orthorhombic C5H6OS2 (Pna21) / r2SCAN+rVV10 shifted to the HSE06 gap / na(589 nm): 2.18 / refractive index along the b axis at 589 nm: 1.78 / RI at 589 nm (along c): 2.00
triclinic SrCaV(PO4)2 (P-1) / r2SCAN+U shifted to the HSE06 gap / refractive index for 589 nm light polarised at an angle of 11° to the b-axis: 1.70 / principal refractive index at 589 nm (axis inclined 23° to c): 1.72 / RI at 589 nm (vibration direction 29° from a): 1.72
orthorhombic Li2PbTiO4 (Pmn21) / r2SCAN shifted to the HSE06 gap / na(589 nm): 2.16 / refractive index along the b axis at 589 nm: 2.12 / RI at 589 nm (along c): 2.12
NaLiTl2I4 (P2/m) / r2SCAN+rVV10 shifted to the HSE06 gap / refractive index along the b axis at 589 nm: 2.26 / na(589 nm): 2.26 / index of refraction at 589 nm for light polarized perpendicular to the ab-plane: 2.40
montroydite (mercury(II) oxide) (Pnma) / r2SCAN+rVV10 shifted to the HSE06 gap / na(589 nm): 2.62 / refractive index along the b axis at 589 nm: 2.26 / RI at 589 nm (along c): 2.46; vs measured: refractive index = 2.5 (293 K)
rhombohedral KCd2AtO6 (R3) / r2SCAN shifted to the HSE06 gap / real part of the refractive index at 589 nm with the electric field perpendicular to c: 2.19 / RI at 589 nm (along c): 2.17
monoclinic K2Co(SeO3)2 (C2/m) / r2SCAN+U shifted to the HSE06 gap / index of refraction at 589 nm for light polarized perpendicular to the ab-plane: 1.70 / RI at 589 nm (vibration direction 6° from a): 1.87 / refractive index at 589 nm nearly normal to the ac plane: 1.88
monoclinic tantala (Ta2O5) (Cm) / r2SCAN shifted to the HSE06 gap / RI at 589 nm (almost normal to the bc plane): 2.11 / refractive index along the b axis at 589 nm: 2.14 / principal refractive index at 589 nm (axis inclined 6° to c): 2.27; vs measured: Ta2O5 (phase not stated): refractive index = 2.24 (single crystal, at 514.5 nm)
orthorhombic Ni2NbBO6 (Pnma) / r2SCAN+U shifted to the HSE06 gap / na(589 nm): 2.06 / refractive index along the b axis at 589 nm: 2.21 / RI at 589 nm (along c): 2.14
tetragonal La2HgO2S2 (P42/nmc) / r2SCAN shifted to the HSE06 gap / real part of the refractive index at 589 nm with the electric field perpendicular to c: 2.60 / RI at 589 nm (along c): 2.57
orthorhombic Na2LaSbS4 (Imma) / r2SCAN shifted to the HSE06 gap / na(589 nm): 3.01 / refractive index along the b axis at 589 nm: 2.87 / RI at 589 nm (along c): 2.90
orthorhombic Cs3HSe (Pmmn) / r2SCAN+rVV10 shifted to the HSE06 gap / na(589 nm): 2.05 / refractive index along the b axis at 589 nm: 2.02 / RI at 589 nm (along c): 2.10
triclinic Cs2PSe5 (P-1) / r2SCAN+rVV10 shifted to the HSE06 gap / refractive index for 589 nm light polarised at an angle of 46° to the b-axis: 2.29 / RI at 589 nm (vibration direction 40° from a): 2.39 / principal refractive index at 589 nm (axis inclined 13° to c): 2.63
orthorhombic Bi6Cr2O15 (Ccc2) / r2SCAN shifted to the HSE06 gap / na(589 nm): 2.28 / refractive index along the b axis at 589 nm: 2.34 / RI at 589 nm (along c): 2.35
monoclinic LiCaMnCl5 (C2/c) / r2SCAN+U+rVV10 shifted to the HSE06 gap / RI at 589 nm (vibration direction 19° from a): 1.61 / refractive index along the b axis at 589 nm: 1.63 / principal refractive index at 589 nm (axis inclined 11° to c): 1.64
rhombohedral Li4Sn3S8 (R-3m) / r2SCAN shifted to the HSE06 gap / real part of the refractive index at 589 nm with the electric field perpendicular to c: 2.59 / RI at 589 nm (along c): 2.44
C6H6CrN4S2 (P212121) / r2SCAN+rVV10 shifted to the HSE06 gap / na(589 nm): 2.00 / refractive index along the b axis at 589 nm: 1.98 / RI at 589 nm (along c): 1.70
monoclinic Sr2Ca3Sb4 (P21/c) / r2SCAN+rVV10 shifted to the HSE06 gap / RI at 589 nm (vibration direction 52° from a): 3.66 / refractive index along the b axis at 589 nm: 4.02 / principal refractive index at 589 nm (axis inclined 29° to c): 4.37
monoclinic Ca2YWO6 (P21/c) / r2SCAN+U shifted to the HSE06 gap / n(589 nm) nearly ⊥ ab: 1.80 / refractive index along the b axis at 589 nm: 1.97 / RI at 589 nm (vibration direction 8° from a): 2.02
triclinic Na2Cu2Si4O11·2H2O (P-1) / r2SCAN shifted to the HSE06 gap / principal refractive index at 589 nm (axis inclined 46° to c): 1.55 / RI at 589 nm (vibration direction 39° from a): 1.61 / refractive index for 589 nm light polarised at an angle of 5° to the b-axis: 1.62
Nd2S3 (Pnma) / r2SCAN shifted to the HSE06 gap / na(589 nm): 2.85 / refractive index along the b axis at 589 nm: 2.87 / RI at 589 nm (along c): 2.89
triclinic Tl3OsBr7 (P1) / r2SCAN+rVV10 shifted to the HSE06 gap / RI at 589 nm (vibration direction 33° from a): 2.38 / principal refractive index at 589 nm (axis inclined 41° to c): 2.61 / refractive index for 589 nm light polarised at an angle of 46° to the b-axis: 2.99
rhombohedral K2TlSbCl6 (R3) / r2SCAN shifted to the HSE06 gap + spin-orbit coupling / real part of the refractive index at 589 nm with the electric field perpendicular to c: 2.02 / RI at 589 nm (along c): 1.99
monoclinic sodium dihydrogen phosphide (NaPH2) (C2/c) / r2SCAN shifted to the HSE06 gap / principal refractive index at 589 nm (axis inclined 51° to c): 2.00 / refractive index along the b axis at 589 nm: 2.00 / RI at 589 nm (vibration direction 37° from a): 2.17
rhombohedral NiPt(BO3)2 (R-3) / r2SCAN+U shifted to the HSE06 gap / real part of the refractive index at 589 nm with the electric field perpendicular to c: 2.28 / RI at 589 nm (along c): 2.10
orthorhombic YZn3As3 (Pnma) / r2SCAN shifted to the HSE06 gap / na(589 nm): 5.25 / refractive index along the b axis at 589 nm: 4.33 / RI at 589 nm (along c): 4.69
SnF4 (I41/a) / r2SCAN shifted to the HSE06 gap / real part of the refractive index at 589 nm with the electric field perpendicular to c: 1.56 / RI at 589 nm (along c): 1.58
monoclinic AgInAl4Te8 (C2) / r2SCAN+rVV10 shifted to the HSE06 gap / principal refractive index at 589 nm (axis inclined 12° to c): 3.09 / refractive index along the b axis at 589 nm: 3.16 / RI at 589 nm (vibration direction 12° from a): 3.16
monoclinic K2NiCl2F2 (C2/m) / r2SCAN+U shifted to the HSE06 gap / RI at 589 nm (vibration direction 13° from a): 1.57 / principal refractive index at 589 nm (axis inclined 17° to c): 1.63 / refractive index along the b axis at 589 nm: 1.66
double perovskite Ca2GaTaO6 / r2SCAN shifted to the HSE06 gap / principal refractive index at 589 nm (axis inclined 10° to c): 2.02 / refractive index along the b axis at 589 nm: 2.03 / RI at 589 nm (almost normal to the bc plane): 2.03
trigonal TlSrNpBr6 (P-31c) / r2SCAN+rVV10 shifted to the HSE06 gap / real part of the refractive index at 589 nm with the electric field perpendicular to c: 1.82 / RI at 589 nm (along c): 1.79
orthorhombic NaH2PO4·H2O (Pna21) / r2SCAN shifted to the HSE06 gap / na(589 nm): 1.50 / refractive index along the b axis at 589 nm: 1.50 / RI at 589 nm (along c): 1.47; vs measured: refractive index = 1.456, refractive index = 1.4852 (orthorhombic, single listed value)